Calculated properties

| Compound | Symmetry | Method | Mass of S taken up in step 1 relative to initial sample mass [%] |
|---|---|---|---|
| hexagonal CoIn | #191 | r²SCAN | 18.5 |